Compound; Space group; System; Method; Result
MgCuP; Pnma; p-type conduction; HSE06 + spin-orbit coupling; "Seebeck coefficient at 600 K (doping 1e+18 per cm³) 417 μV/K; Seebeck coefficient at 600 K (doping 1e+19 per cm³) 366 μV/K; Seebeck coefficient at 600 K (doping 1e+20 per cm³) 183 μV/K; Seebeck coefficient at 600 K (doping 1e+21 per cm³) 56 μV/K"
LiSc₃O₄; I4/mmm; -; r2SCAN+rVV10; volume 10.3 Å³/atom
ZnAlPSe; R3m; -; DFT-r2SCAN; "thermal expansion at 300 K (a) 5.5 ppm/K; thermal expansion at 300 K (b) 5.5 ppm/K; thermal expansion at 300 K (c) 6.1 ppm/K"
LiMn(CO3)(SO4); P21; -; r2SCAN+U; "hole mass (along b) 2.2 m_e; hole mass (along a) 17 m_e"